Calculated properties

1. TaAl3 (space group P4/mmm): DFT (PBE) ΔE_f -0.11 eV/atom; vs experimental value: TaAl3 (I4/mmm): formation enthalpy -26.1 kcal/mol (298 K)
2. TiMnSnSb (space group P3m1): r²SCAN+rVV10 maximum local moment m_max 3.72 μ_B, μ_0M 0.53 T, absolute spin polarisation at the Fermi level 36 %, energy change from FM to the most stable non-FM ordering 49 meV per magnetic atom
3. As1 H2 K1 (space group #11): hybrid DFT (HSE06) computed smallest direct gap 2.74 eV
4. Li2RhAl (space group F-43m), on the lattice of Li2AgAl: LDA (VWN) DOS near E_F (about ±0.2 eV) 0.371 states/eV per atom, mean Fermi velocity ⟨v_F⟩ 7.074 10⁵ m/s